Calculated properties

| Compound | Space group | Case | Theory | Remark | Result |
|---|---|---|---|---|---|
| Ir$_3$Si$_7$ (111) surface | Im-3m, no. 229 | terminated by a half-occupied layer of Si over Ir$_3$Si$_3$, from the bulk band edges | HSE06 | - | E$_{vac}$ − E$_{CBM}$ 4.10 eV |
| SrPd$_2$Al$_2$ | I4/mmm, no. 139 | wavelength: 633, thickness: 10 | PBEsol | - | lowest of the three principal plasma energies 5.48 eV; ratio of the second-largest to the largest principal plasma energy 1; optical reflectance for 633 nm light 79 %; plasmonic quality factor −ε$_1$/ε$_2$ at 633 nm 1.97; lightness L* 88; redness (a*) -5 |
| Ag$_2$IrF$_6$ | P4$_2$/mnm, no. 136 | - | r2SCAN | - | energy separation to the next valence band of the same spin 0.06 eV |
| Au$_2$ScInO$_4$ | R-3m, no. 166 | - | r2SCAN+rVV10 | with spin-orbit coupling | energy above the convex hull of competing phases 53 meV atom⁻¹ |